Y2RuIn3 (P63/mmc) by r2SCAN → hull distance 52 meV atom⁻¹, crystal binding energy relative to isolated atoms 4.12 eV per atom, total density of states (TDOS) at E_F 0.51 per eV per atom, unrenormalized Sommerfeld coefficient γ_0 7.20 mJ/(mol K²), ρ 7.68 g cm⁻³
K2MnO4 (Pnma) by r²SCAN+U → C_V at 50 K 48.3 J/(mol K), C_V at 100 K 87.5 J/(mol K), C_V at 200 K 121.8 J/(mol K), C_V at 298 K 138.6 J/(mol K), C_V at 600 K 161.7 J/(mol K), C_V at 1000 K 169.4 J/(mol K)
triclinic Cu3 Pt5 (No. 1) by r2SCAN → hull distance 38 meV atom⁻¹, crystal binding energy relative to isolated atoms 5.14 eV per atom, total density of states (TDOS) at E_F 0.88 per eV per atom, unrenormalized Sommerfeld coefficient γ_0 16.64 mJ/(mol K²), ρ 17.25 g cm⁻³, heat of formation with spin-orbit effects included -0.117 eV per atom
rhombohedral Al1 Mn1 (No. 166) by r2SCAN → hull distance 92 meV atom⁻¹, crystal binding energy relative to isolated atoms 3.64 eV per atom, total density of states (TDOS) at E_F 0.45 per eV per atom, unrenormalized Sommerfeld coefficient γ_0 2.14 mJ/(mol K²), ρ 4.82 g cm⁻³ [measured: Al1 Mn1 (τ (L1_0), P4/mmm): density 5.2 g/cm³]